Simulation summary

1. AlInF4 (C2/m): r2SCAN+rVV10 zz component of the In electric-field-gradient tensor in its principal axis system 5.88 ×10²¹ V/m², (V_xx − V_yy)/V_zz at the In site 0.88, absolute value of the nuclear quadrupole coupling constant of indium 110 MHz, highest ν_NQR(In) 17.1 MHz, zz component of the Al electric-field-gradient tensor in its principal axis system -1.82 ×10²¹ V/m², (V_xx − V_yy)/V_zz at the Al site 0.97
2. IrLaSr2O6 (C2/m): r²SCAN b-axis hole mass m_h,b 1.6 m₀, effective mass of holes at 3° to the c-axis 2.8 m₀, hole mass 3° off the bc-plane normal 34 m₀
3. stannite Cu2CdSiTe4 (I-42m), electrons: HSE06 with spin–orbit coupling (S²σ/τ)_max at room temperature 5.4 ×10¹⁰ W/(m K² s), (S²σ/τ)_max at T = 600 K 15 ×10¹⁰ W/(m K² s), (S²σ/τ)_max at T = 900 K 27 ×10¹⁰ W/(m K² s)
4. Na2SO4·8H2O (P-1): r2SCAN+rVV10 average Na Bader charge 0.89 e, average H Bader charge 0.63 e, average S Bader charge 4.06 e, average O Bader charge -1.32 e